First-principles data

NbIBr2Cl (Immm) by hybrid DFT (HSE06) → calculated smallest valence-to-conduction band separation at the same k-point 1.60 eV
Si$_{8}$BSb (I$\bar{4}$, no. 82) by DFT (r2SCAN) → calculated smallest valence-to-conduction band separation at the same k-point 1.19 eV
In$_{3}$AsTe$_{3}$ (Amm2, no. 38) by hybrid DFT (HSE06) → calculated smallest valence-to-conduction band separation at the same k-point 0.20 eV, mass density 5.58 g/cc
Ge$_{2}$ClF$_{7}$ (R3m, no. 160) by hybrid DFT (HSE06) → calculated smallest valence-to-conduction band separation at the same k-point 6.23 eV
kyawthuite (BiSbO$_{4}$) by hybrid DFT (HSE06) → calculated smallest valence-to-conduction band separation at the same k-point 4.56 eV
Li3CrO4 (Pmn21) by DFT (r2SCAN) → calculated smallest valence-to-conduction band separation at the same k-point 0.24 eV
sinoite (Si$_{2}$ON$_{2}$) by r2SCAN+D4 → calculated smallest valence-to-conduction band separation at the same k-point 5.69 eV
PbSi$_{3}$O$_{8}$ (Immm, no. 71) by hybrid DFT (HSE06) → calculated smallest valence-to-conduction band separation at the same k-point 3.92 eV, calculated band gap with SOC 3.95 eV